| crystal | symmetry | theory | result |
|---|---|---|---|
| monoclinic InGaSb₂ | Cm, No. 8 | DFT (r2SCAN) | cell volume V 766.4 Å³; number of formula units Z 6 |
| monoclinic Ba₂Sr₂AsSbBr₂ | P2/m, No. 10 | DFT (PBEsol) | volume of the conventional unit cell (Z = 1) 293.4 Å³ |
| PbSnSSe | P2/m | DFT (LDA) | conventional cell volume 206.5 Å³; number of formula units Z 2; volume per atom 25.82 Å³ |
| monoclinic CaCuScTe₃ | P2₁/m, No. 11 | r2SCAN+rVV10 | volume of the conventional unit cell 322.8 Å³; number of formula units Z 2; volume per atom 26.90 Å³ |
| orthorhombic PbZn₄SiTeO₁₀ | Pnma, No. 62 | DFT (r2SCAN) | unit-cell volume 843.9 Å³; number of formula units Z 4 |
| trigonal NbPCl | P3m1, No. 156 | PBE+D3(BJ) | unit cell volume (Z = 1) 56.29 Å³; volume per atom 18.76 Å³ |
| δ-NbN | - | DFT (PBE) | cell volume V (8 atoms) 85.78 Å³ |
| GdRuPb | P-62m | DFT (r2SCAN) | cell volume V (9 atoms) 199.6 Å³; volume per atom 22.18 Å³ |
| tetragonal La₂Ni₄Sn₃Ge | P4̄m2, No. 115 | DFT (r2SCAN) | volume of the conventional unit cell 196.0 Å³; number of formula units Z 1 |
| cubic TiCo₄Ga₃ | Im3̄m, No. 229 | DFT (r2SCAN) | volume of the conventional unit cell (Z = 2) 191.8 Å³ |
| hexagonal ZrGe₂ | P6₂22, No. 180 | hybrid DFT (HSE06) | cell volume V (Z = 3) 161.3 Å³ |
| triclinic RuSn₄P₄ | P1, No. 1 | MACE-MPA-0 (machine-learned potential) | volume of the unit cell (9 atoms) 200.0 Å³ |
| monoclinic KCuH₂ | C2/c, No. 15 | DFT (r2SCAN) | unit cell volume 252.5 Å³; number of formula units Z 4 |
| hexagonal MgCo₆Si₅Ge | P6̄m2, No. 187 | DFT (PBEsol) | unit cell volume 152.8 Å³; number of atoms in the cell 13 |
| cubic Tl₂AgTiF₆ | Fm3̄m, No. 225 | SevenNet-l3i5 (machine-learned potential) | conventional cell volume 828.1 Å³; number of formula units Z 4 |
| monoclinic C₂N₄O₄Se₃ | C2/c, No. 15 | rVV10 | conventional cell volume 824.9 Å³; number of formula units Z 4 |
| NbMoS4 | P-6m2 | PBE+D3(BJ) | conventional cell volume (6 atoms) 107.6 Å³ |
| cubic Zr₃Al | Pm3̄n, No. 223 | DFT (r2SCAN) | unit cell volume 170.3 Å³; number of formula units Z 2 |
| hexagonal NaH | P6₃/mmc, No. 194 | PET-OMAD-S (machine-learned potential) | cell volume V 55.80 Å³; number of formula units Z 2 |
| SiS2 | Fdd2 | r2SCAN+rVV10 | volume of the unit cell 1698 Å³; number of atoms in the cell 72; volume per atom 23.59 Å³ |
| SnSi2Ge3 | P3m1 | DFT (PBEsol) | unit cell volume 142.5 Å³; number of formula units Z 1 |
| triclinic PCl₃ | P1̄, No. 2 | PET-OMAD-S+D3(BJ) (machine-learned potential) | cell volume (Z = 2) 203.7 Å³ |
| NiSi2 | Fm-3m | DFT (PBE) | cell volume 162.0 Å³; number of formula units Z 4 |
| monoclinic NbWSe₄ | Pm, No. 6 | r2SCAN+rVV10 | volume of the conventional unit cell (Z = 1) 128.0 Å³ |
| tetragonal Sr₂TiHfO₆ | I4/m, No. 87 | DFT (r2SCAN) | volume of the unit cell 255.5 Å³; number of formula units Z 2 |
| monoclinic ordered Si₀.₅Sn₀.₅ | Cm, No. 8 | DFT (r2SCAN) | cell volume (12 atoms) 322.6 Å³ |
| monoclinic Mg₂WSe₅ | Pc, No. 7 | r2SCAN+rVV10 | unit-cell volume 1460 Å³; number of atoms in the cell 64; volume per atom 22.82 Å³ |
| ZnFeOCl3 | P-4m2 | r2SCAN+U+rVV10 | conventional cell volume 258.5 Å³; number of atoms in the cell 12 |
| rhombohedral Ra₃Cd₂O₃S₂ | R3m, No. 160 | r2SCAN+rVV10 | unit cell volume (hexagonal axes) 738.0 Å³; number of atoms in the cell 30; volume per atom 24.60 Å³ |
| tetragonal Hf₂Co₅GaB₂ | P4/mbm, No. 127 | DFT (r2SCAN) | cell volume V (Z = 2) 225.0 Å³ |
| orthorhombic Tb₂EuPd₃ | Pnma, No. 62 | PBE+U | conventional cell volume (24 atoms) 572.4 Å³; volume per atom 23.85 Å³ |
| ZrAuGa | P63mc | HSEsol | conventional cell volume 108.4 Å³; number of formula units Z 2 |